First-principles data

Ti2Nb2FeAl7 in Imm2, orthorhombic
functional: PET-OMat-S (machine-learned potential)
conventional cell volume: 376.3 Å³
number of formula units Z: 2